| compound | space group | method | result |
|---|---|---|---|
| Ti2GeSi3 | Pmmn | r2SCAN | interband part of Im ε(ω) at a photon energy of 0.5 eV 38; interband part of Im ε(ω) at a photon energy of 0.75 eV 25; interband part of Im ε(ω) at a photon energy of 1 eV 24; interband part of Im ε(ω) at a photon energy of 1.25 eV 25; interband part of Im ε(ω) at a photon energy of 1.5 eV 25; interband part of Im ε(ω) at a photon energy of 2 eV 24 |
| monoclinic Mg8 Pd2 Si1 | C2/m | r2SCAN | interband part of Im ε(ω) at a photon energy of 3 eV 8.6; interband part of Im ε(ω) at a photon energy of 5 eV 3.5 |